NaCl-type NdTe(100) deposited on fcc Cu(111), fit 4 by r²SCAN+rVV10 -> work of separation 1.64 J/m², shortest distance across 2.68 Å, contact potential -1.61 eV
(1 0 0) Nb9Ni4Ge surface (I4/mcm), terminated by half a plane of Ni over Nb by r2SCAN -> mean surface energy 2.73 J/m², mean tensile surface stress averaged over directions 1.6 N/m
ScCd3AlO6 (R3m) by HSE06 -> theoretical smallest direct gap 2.182 eV, hole mass (harmonic mean over directions) 3.343 m_e
TaCo3/6H-SiC(0001) Schottky junction by r2SCAN -> interface energy 1.22 J/m²
Fm-3m HfN(100) on F-43m ZnSe(110) by r²SCAN+rVV10 (remark: this method failed a lab check: work of separation) -> work of separation 1.22 J/m²
LiZnPO4 (Pna21) by r2SCAN -> electron Frohlich coupling 2.19, electron polaron binding 158 meV, electron polaron mass 0.82 m_e, hole Frohlich coupling 5.85, mean longitudinal polar phonon 70 meV
MgZn4Be3Te8 (P1) by r2SCAN -> density 5.17 g/cm³, energy above competing phases 22 meV/atom, cohesive energy 2.89 eV/atom
Ba3RhPd (P21/m) by r2SCAN -> elastic constant (C11) 37.2 GPa, elastic constant (C12) 25.3 GPa, elastic constant (C13) 17.5 GPa, elastic constant (C22) 51.7 GPa, elastic constant (C23) 27.5 GPa, elastic constant (C33) 28.6 GPa
Ti2MnPt9 (P4/mmm) by r2SCAN -> log moment slope with log volume 0.30, hydrostatic bulk modulus 245 GPa
TaW (Imma) by r2SCAN -> superconducting temperature at other mu star (0.10) 0.26 K, superconducting temperature at other mu star (0.16) 0.00 K
(1 1 0) TaNb11Si11B surface (Imm2) by r2SCAN -> surface energy 1.65 J/m2
KSrVSe4 (P21/m) by r²SCAN+rVV10 -> mean Bader basin volume (K) 21.8 Å³, mean Bader basin volume (Sr) 19.5 Å³, mean Bader basin volume (V) 10.6 Å³, mean Bader basin volume (Se) 37.9 Å³
Cs4KCr3Cl12 (I4/mmm) by HSE06 -> theoretical band gap 1.44 eV
Ba2CaPt4Sn3 (P-4m2) by r2SCAN -> mean Bader charge (Ba) 1.30 e, mean Bader charge (Ca) 1.33 e, mean Bader charge (Pt) -1.26 e, mean Bader charge (Sn) 0.37 e
Ba8MgAu2 (C2/m) by r2SCAN -> plasma frequency 1.68 eV, rms Fermi velocity 2.23 ×10⁵ m/s, resistivity times mean free path 41.7 ×10⁻¹⁶ Ω m², lowest plasma frequency 1.64 eV, highest plasma frequency 1.75 eV, resistivity times mean free path along best axis 38.9 ×10⁻¹⁶ Ω m²
scheelite-type BaMoO4 (I41/a), -1.5% biaxial strain in the (001) plane by PBEsol -> theoretical smallest direct gap 4.087 eV [experimental value: unstrained BaMoO4 (scheelite, I41/a): optical gap 4.5 eV (powder, ball-milled 5 h at 500 rpm, crystallite size 24 nm, UV-Vis absorption)]
Na2Cu(NO3)4 (P21/c) by r2SCAN -> vibrational free energy (50 K) 98 meV/atom, vibrational free energy (100 K) 95 meV/atom, vibrational free energy (200 K) 83 meV/atom, vibrational free energy (298 K) 63 meV/atom, vibrational free energy (600 K) -26 meV/atom, vibrational free energy (1000 K) -194 meV/atom
CaRh2Ga2 (P4/nmm) by r2SCAN -> colour CIELAB (L*) 82, colour CIELAB (a*) 2, colour CIELAB (b*) 3, colour CIELAB (C*) 4
ScMn6Si6 (P6/mmm), j: 0.95, double counting: fixed, bands: r2scan, kelvin: 600 by r²SCAN+DMFT at 600 K with J = 0.95 eV and a fixed double counting, paramagnetic, with an assumed rate for phonons -> paramagnet's resistivity at 600 K by DMFT 143 μΩ cm
BaCuSi2P3 (P21/m), (010) surface, ending in SiP over SiP, from the bulk band edges by r2SCAN -> surface ionization energy 5.24 eV
Li2WBr6 (R-3) by HSE06 -> theoretical layer band gap 1.16 eV
wurtz-stannite Cu2CdSiSe4(010) deposited on tetragonal CuGaSe2(101) by r²SCAN+rVV10 -> work of separation 0.266 J/m², shortest distance across 2.43 Å, interface dipole -0.328 eV
TaCo (Pm-3m) by HSE06 (remark: not the ground state) -> density of states within about 0.2 eV of the Fermi level 0.193 states/eV per atom, spin polarisation near the Fermi level 28.72 %, largest spin moment on one atom 1.888 μB
ScRuIrSn (F-43m) by r2SCAN -> states at Fermi level with spin-orbit coupling 0.10 per eV per atom